Calculated properties

When C5H9Br3O2 in P21/m, #11 is calculated with r2SCAN + SOC, the valence-band spin splitting is 0.00 meV, the valence-band spin-splitting constant is 0.00 eV Å, the spin-splitting energy ΔE (CB) is 0.00 meV and the spin-splitting coefficient αCB is 0.00 eV Å.

When C6H8Be2F6N4 in C2/c, #15 is calculated with r2SCAN + SOC, the valence-band spin splitting is 0.00 meV, the valence-band spin-splitting constant is 0.00 eV Å, the spin-splitting energy ΔE (CB) is 0.00 meV and the spin-splitting coefficient αCB is 0.00 eV Å.

We ran r2SCAN + SOC on Ca4PNBr2 in P2/m, #10 and found that its valence-band spin splitting is 0.00 meV, its valence-band spin-splitting constant is 0.00 eV Å, its spin-splitting energy ΔE (CB) is 0.00 meV and its spin-splitting coefficient αCB is 0.00 eV Å.

When Rb3Sb2Br9 in P21/c, #14 is calculated with r2SCAN + SOC, the valence-band spin splitting is 0.00 meV, the valence-band spin-splitting constant is 0.00 eV Å, the spin-splitting energy ΔE (CB) is 0.00 meV and the spin-splitting coefficient αCB is 0.00 eV Å.